First-principles data

r2SCAN run on hexagonal CuSe2 (P63/mmc, No. 194) finished: hull distance = 29 meV/atom, crystal binding energy relative to isolated atoms = 3.09 eV per atom, N(EF) = 0.48 per eV per atom, unrenormalized Sommerfeld coefficient γ0 = 3.42 mJ/(mol K²), calculated density = 5.91 g cm⁻³
r2SCAN run on LaY2Ga4 (Immm) finished: hull distance = 7 meV/atom, crystal binding energy relative to isolated atoms = 4.14 eV per atom, N(EF) = 0.54 per eV per atom, unrenormalized Sommerfeld coefficient γ0 = 8.96 mJ/(mol K²), calculated density = 5.90 g cm⁻³
r2SCAN run on tetragonal Mn2Ac2As2O3 (I4/mmm, No. 139) finished: hull distance = 116 meV/atom, crystal binding energy relative to isolated atoms = 5.26 eV per atom, N(EF) = 0.21 per eV per atom, unrenormalized Sommerfeld coefficient γ0 = 4.50 mJ/(mol K²), calculated density = 7.66 g cm⁻³, energy of formation including the spin-orbit interaction = -2.176 eV per atom
r2SCAN run on Sc5Bi (Cmmm) finished: hull distance = 76 meV/atom, crystal binding energy relative to isolated atoms = 3.99 eV per atom, N(EF) = 0.89 per eV per atom, unrenormalized Sommerfeld coefficient γ0 = 12.54 mJ/(mol K²), calculated density = 4.93 g cm⁻³, energy of formation including the spin-orbit interaction = -0.234 eV per atom
r2SCAN run on Zr3MoAl8 (R3m) finished: hull distance = 92 meV/atom, crystal binding energy relative to isolated atoms = 4.74 eV per atom, N(EF) = 0.36 per eV per atom, unrenormalized Sommerfeld coefficient γ0 = 10.1 mJ/(mol K²), calculated density = 4.82 g cm⁻³
r2SCAN run on orthorhombic RhErSi (Pnma, No. 62) finished: hull distance = 0.0 meV/atom, N(EF) = 0.39 per eV per atom, unrenormalized Sommerfeld coefficient γ0 = 2.79 mJ/(mol K²), calculated density = 9.44 g cm⁻³
r2SCAN run on Pt6GaBi (P4/mmm) finished: hull distance = 72 meV/atom, crystal binding energy relative to isolated atoms = 5.14 eV per atom, N(EF) = 0.48 per eV per atom, unrenormalized Sommerfeld coefficient γ0 = 9.12 mJ/(mol K²), calculated density = 18.47 g cm⁻³, energy of formation including the spin-orbit interaction = -0.167 eV per atom
r2SCAN run on orthorhombic GaNi2Mg6 (Immm, No. 71) finished: hull distance = 78 meV/atom, crystal binding energy relative to isolated atoms = 2.61 eV per atom, N(EF) = 0.44 per eV per atom, unrenormalized Sommerfeld coefficient γ0 = 9.27 mJ/(mol K²), calculated density = 3.38 g cm⁻³
r2SCAN run on orthorhombic Ga4Cu4Y3 (Immm, No. 71) finished: hull distance = 42 meV/atom, crystal binding energy relative to isolated atoms = 4.07 eV per atom, N(EF) = 0.73 per eV per atom, unrenormalized Sommerfeld coefficient γ0 = 18.8 mJ/(mol K²), calculated density = 6.74 g cm⁻³
r2SCAN run on monoclinic Cu2Pt2Ni5 (C2/m, No. 12) finished: hull distance = 55 meV/atom, crystal binding energy relative to isolated atoms = 4.76 eV per atom, N(EF) = 0.94 per eV per atom, unrenormalized Sommerfeld coefficient γ0 = 19.89 mJ/(mol K²), calculated density = 12.53 g cm⁻³, energy of formation including the spin-orbit interaction = -0.042 eV per atom
r2SCAN run on tetragonal SnZn2Ti (P4/mmm, No. 123) finished: hull distance = 31 meV/atom, crystal binding energy relative to isolated atoms = 2.93 eV per atom, N(EF) = 0.30 per eV per atom, unrenormalized Sommerfeld coefficient γ0 = 2.80 mJ/(mol K²), calculated density = 7.46 g cm⁻³, energy of formation including the spin-orbit interaction = -0.209 eV per atom
r2SCAN run on tetragonal Ga2Pt9Mg (P4/mmm, No. 123) finished: hull distance = 14 meV/atom, crystal binding energy relative to isolated atoms = 5.39 eV per atom, N(EF) = 0.72 per eV per atom, unrenormalized Sommerfeld coefficient γ0 = 20.3 mJ/(mol K²), calculated density = 17.71 g cm⁻³, energy of formation including the spin-orbit interaction = -0.482 eV per atom
r2SCAN run on CrRhAs2 (Pmc21) finished: hull distance = 49 meV/atom, crystal binding energy relative to isolated atoms = 4.09 eV per atom, N(EF) = 0.38 per eV per atom, unrenormalized Sommerfeld coefficient γ0 = 3.60 mJ/(mol K²), calculated density = 8.08 g cm⁻³
r2SCAN+rVV10 run on orthorhombic PdTa2Te5 (Cmcm, No. 63) finished: hull distance = 5 meV/atom, crystal binding energy relative to isolated atoms = 4.63 eV per atom, N(EF) = 0.13 per eV per atom, unrenormalized Sommerfeld coefficient γ0 = 2.48 mJ/(mol K²), calculated density = 8.31 g cm⁻³, energy of formation including the spin-orbit interaction = -0.422 eV per atom
r2SCAN run on orthorhombic CrLaB4 (Pbam, No. 55) finished: hull distance = 39 meV/atom, crystal binding energy relative to isolated atoms = 5.86 eV per atom, N(EF) = 0.05 per eV per atom, unrenormalized Sommerfeld coefficient γ0 = 0.72 mJ/(mol K²), calculated density = 5.89 g cm⁻³
r2SCAN run on Hf2Co7 (Fmmm) finished: hull distance = 23 meV/atom, crystal binding energy relative to isolated atoms = 5.29 eV per atom, N(EF) = 0.93 per eV per atom, unrenormalized Sommerfeld coefficient γ0 = 19.62 mJ/(mol K²), calculated density = 11.05 g cm⁻³, energy of formation including the spin-orbit interaction = -0.203 eV per atom
r2SCAN+rVV10 run on monoclinic Al2MnTl3Te6 (C2/m, No. 12) finished: hull distance = 81 meV/atom, crystal binding energy relative to isolated atoms = 3.18 eV per atom, N(EF) = 0.30 per eV per atom, unrenormalized Sommerfeld coefficient γ0 = 8.5 mJ/(mol K²), calculated density = 7.16 g cm⁻³, energy of formation including the spin-orbit interaction = -0.403 eV per atom
r2SCAN run on tetragonal AlAu4 (I4/m, No. 87) finished: hull distance = 19 meV/atom, crystal binding energy relative to isolated atoms = 3.65 eV per atom, N(EF) = 0.25 per eV per atom, unrenormalized Sommerfeld coefficient γ0 = 2.90 mJ/(mol K²), calculated density = 15.93 g cm⁻³, energy of formation including the spin-orbit interaction = -0.197 eV per atom [expt.: AlAu4 (cubic): density = 16.38 g/cm³ (X-ray density from lattice constant)]
r2SCAN run on tetragonal Au2CuLi (P4/mmm, No. 123) finished: hull distance = 0.0 meV/atom, crystal binding energy relative to isolated atoms = 3.40 eV per atom, N(EF) = 0.25 per eV per atom, unrenormalized Sommerfeld coefficient γ0 = 2.32 mJ/(mol K²), calculated density = 13.29 g cm⁻³, energy of formation including the spin-orbit interaction = -0.328 eV per atom
r2SCAN run on rhombohedral Ga6PdRhBa2 (R-3m, No. 166) finished: hull distance = 34 meV/atom, crystal binding energy relative to isolated atoms = 3.67 eV per atom, N(EF) = 0.35 per eV per atom, unrenormalized Sommerfeld coefficient γ0 = 8.3 mJ/(mol K²), calculated density = 6.73 g cm⁻³
r2SCAN run on orthorhombic TiHf2CaN4 (Imma, No. 74) finished: hull distance = 102 meV/atom, crystal binding energy relative to isolated atoms = 6.61 eV per atom, N(EF) = 0.29 per eV per atom, unrenormalized Sommerfeld coefficient γ0 = 5.44 mJ/(mol K²), calculated density = 8.90 g cm⁻³, energy of formation including the spin-orbit interaction = -1.777 eV per atom
r2SCAN run on cubic GaPdRhMg (F-43m, No. 216) finished: hull distance = 31 meV/atom, crystal binding energy relative to isolated atoms = 4.24 eV per atom, N(EF) = 0.41 per eV per atom, unrenormalized Sommerfeld coefficient γ0 = 3.88 mJ/(mol K²), calculated density = 8.81 g cm⁻³
r2SCAN run on TaMoIr2 (P4/mmm) finished: hull distance = 44 meV/atom, crystal binding energy relative to isolated atoms = 7.46 eV per atom, N(EF) = 0.72 per eV per atom, unrenormalized Sommerfeld coefficient γ0 = 6.76 mJ/(mol K²), calculated density = 17.98 g cm⁻³, energy of formation including the spin-orbit interaction = -0.506 eV per atom
r2SCAN run on tetragonal Co5Ti3B2 (P4/mbm, No. 127) finished: hull distance = 15 meV/atom, N(EF) = 0.37 per eV per atom, unrenormalized Sommerfeld coefficient γ0 = 8.8 mJ/(mol K²), calculated density = 7.06 g cm⁻³